Simulation summary

Task: estimate the PBE result for K3LiSiO4 (space group C2).
Answer: cell volume V (Z = 4) 602.6 Å³ and volume per atom 16.74 Å³

Task: estimate the r2SCAN result for TiPdPtGa (space group I-4m2, #119).
Answer: cell volume V (8 atoms) 119.4 Å³ and volume per atom 14.92 Å³

Q: What does PBEsol give for Al4N3P (space group P3m1, #156)?
A: The volume of the conventional unit cell is 99.84 Å³ and the number of atoms in the cell is 8.

Task: estimate the PBEsol result for Sr2GaNbO6 (space group I4/m).
Answer: unit cell volume (20 atoms) 243.6 Å³

Task: estimate the r2SCAN result for Zr4AlN2 (space group Cmcm, #63).
Answer: unit cell volume (28 atoms) 443.5 Å³

Q: What does PBEsol give for SrPdCl6 (space group R-3m, #166)?
A: The conventional cell volume (hexagonal axes, Z = 3) is 645.7 Å³.

Task: estimate the PBEsol result for B4AsN3 (space group P-43m, #215).
Answer: conventional cell volume 61.44 Å³ and number of atoms in the cell 8

Q: What does r2SCAN+D3(BJ)+SOC give for SbN2SeS (space group C2/m)?
A: The unit cell volume (20 atoms) is 481.8 Å³.

Task: estimate the r2SCAN+rVV10 result for Sn2SeTe (space group P2_1/m, #11).
Answer: unit cell volume 477.3 Å³ and number of formula units Z 4

Task: estimate the PBEsol+U result for cesium manganese bromide (space group P6_3/mmc, #194) (remark: not the ground state).
Answer: volume of the unit cell (Z = 2) 323.1 Å³ and volume per atom 32.31 Å³

Q: What does r2SCAN+rVV10 give for strontium chromate (space group Ia-3d, #230)?
A: The unit cell volume (144 atoms) is 2150 Å³.

Task: estimate the PBEsol result for NpNi2Ge2 (space group I4/mmm) (remark: not the ground state).
Answer: unit cell volume (10 atoms) 155.5 Å³

Task: estimate the HSE06 result for BaCuScSe3 (space group Cmcm, #63).
Answer: volume of the conventional unit cell (24 atoms) 579.8 Å³

Q: What does PBEsol give for BaSi6N8 (space group Imm2, #44)?
A: The unit cell volume is 359.5 Å³ and the number of formula units Z is 2.

Q: What does r2SCAN give for Ba3GaO5 (space group I4/mcm, #140)?
A: The volume of the unit cell (Z = 4) is 620.3 Å³.

Task: estimate the r2SCAN result for CrAu2 (space group Pnma, #62).
Answer: conventional cell volume (Z = 4) 201.2 Å³

Q: What does WC give for LaZn3Al (space group I4mm, #107)?
A: The cell volume (10 atoms) is 190.0 Å³.

Q: What does PBE give for Ag3FBr2 (space group P-3m1, #164)?
A: The unit cell volume is 126.9 Å³ and the number of formula units Z is 1.

Task: estimate the r2SCAN result for Cs2Rb3Sr2Ta2O8F3 (space group C2, #5).
Answer: cell volume 956.8 Å³, number of formula units Z 2 and volume per atom 23.92 Å³

Task: estimate the r2SCAN+rVV10 result for YAu4P2F (space group Pm, #6).
Answer: volume of the conventional unit cell 1297 Å³ and number of atoms in the cell 72

Task: estimate the r2SCAN result for Ca2NiCuGa (space group Imm2, #44).
Answer: volume of the conventional unit cell (Z = 2) 198.9 Å³

Task: estimate the r2SCAN result for BaSr4Pd (space group C2/m, #12).
Answer: cell volume (Z = 4) 1177 Å³ and volume per atom 49.03 Å³

Task: estimate the r2SCAN result for Sc4SnC2Se (space group P-6m2, #187).
Answer: cell volume (Z = 1) 139.1 Å³ and volume per atom 17.39 Å³

Q: What does LDA give for TaP (space group I41md)?
A: The unit cell volume is 121.5 Å³ and the number of formula units Z is 4.